| crystal | symmetry | system | method | remark | E_surf [J m⁻²] |
|---|---|---|---|---|---|
| Li5Ni2Fe5O12 | P2/m, No. 10 | (1 0 -1) surface plane | r2SCAN+U | may be polar | 0.99 |
| O3-NaVO2 | - | (0001) surface plane | r2SCAN meta-GGA | - | 1.14 |
| Hf2Os4AlSb | P4/mmm, No. 123 | (1 1 3) surface plane | r2SCAN meta-GGA | - | 2.54 |
| TiRuO4 | Cmmm, No. 65 | (0 1 0) surface plane, O-terminated, with TiRuO2 beneath | r2SCAN meta-GGA | - | 0.88 |
| Th5BS4 | I4/m, No. 87 | (1 1 0) surface plane | r2SCAN meta-GGA | - | 1.09 |
| β1-Ni3Si | - | (2 2 1) surface plane, spin polarization neglected | r2SCAN+rVV10 | - | 2.76 |
| Ta3Al2Si4 | Fddd, No. 70 | (1 1 0) surface plane | r2SCAN meta-GGA | - | 2.17 |
| GaSe | I-4, No. 82 | (1 2 1) surface plane | r2SCAN+rVV10 | - | 0.53 |